First-principles data

According to r2SCAN+U+rVV10, monoclinic VBr2Cl (space group C2/m, no. 12) has a conventional cell volume of 423.0 Å³, a number of atoms in the cell of 16 and a volume per atom of 26.44 Å³. At the DFT-PBEsol level, V2AlC MAX phase (space group P63/mmc) shows a unit cell volume of 93.44 Å³ and a number of formula units Z of 2. At the PBE+D3(BJ) level, trigonal Ag2In3 (space group P-3m1, no. 164) shows a unit cell volume (Z = 1) of 114.8 Å³. At the vdW-DF3-opt2 level, Rb2Na2AuBr2Cl (space group P2/m) shows a cell volume V of 266.8 Å³ and a number of atoms in the cell of 8. At the PBE+D3(BJ) level, hexagonal ZrSSe (space group P-6m2, no. 187) shows a cell volume (Z = 2) of 136.5 Å³. At the HISS level, monoclinic MnAu4 (space group C2/m, no. 12) (remark: not the ground state) shows a unit cell volume of 173.7 Å³ and a number of atoms in the cell of 10. At the PET-MAD-S 1.6 (machine-learned potential) level, In4Al4PAs7 (space group R3m) shows a cell volume (hexagonal axes) of 1212 Å³ and a number of atoms in the cell of 48. According to DFT (LDA), cubic Al3GaN4 (space group P-43m, no. 215) has a unit cell volume of 83.05 Å³, a number of formula units Z of 1 and a volume per atom of 10.38 Å³. At the r2SCAN+rVV10 level, tetragonal Cs3As (space group I4/mcm, no. 140) shows a unit cell volume of 2247 Å³ and a number of atoms in the cell of 32. At the PBE+U level, orthorhombic Cs2CoSiO4 (space group Cmc21, no. 36) shows a unit cell volume of 621.8 Å³ and a number of atoms in the cell of 32. At the DFT-PBEsol level, TiWCP (space group R3m) shows a unit-cell volume (hexagonal axes) of 149.6 Å³, a number of formula units Z of 3 and a volume per atom of 12.47 Å³. At the DFT (LDA) level, rhombohedral Bi2S2Se (space group R3m, no. 160) shows a conventional cell volume (hexagonal axes) of 378.3 Å³ and a number of formula units Z of 3. According to DFT-r2SCAN, orthorhombic BaLaCuS3 (space group Cmcm, no. 63) has a conventional cell volume of 606.7 Å³, a number of atoms in the cell of 24 and a volume per atom of 25.28 Å³. At the SevenNet-0 (machine-learned potential) level, cubic CsInF3 (space group Fm-3m, no. 225) shows a volume of the unit cell of 870.0 Å³, a number of formula units Z of 8 and a volume per atom of 21.75 Å³. According to DFT-HSE06, monoclinic Ag5In (space group C2/m, no. 12) has a volume of the conventional unit cell (12 atoms) of 220.3 Å³. According to DFT-PBE, bcc V has a unit cell volume of 26.94 Å³, a number of atoms in the cell of 2 and a volume per atom of 13.47 Å³.